DFT (r2SCAN) gives CsRbNa2S2 (cesium rubidium sodium sulfide) [#99] a unit cell volume of 174.4 Å³, a number of formula units Z of 1 and a volume per atom of 29.07 Å³.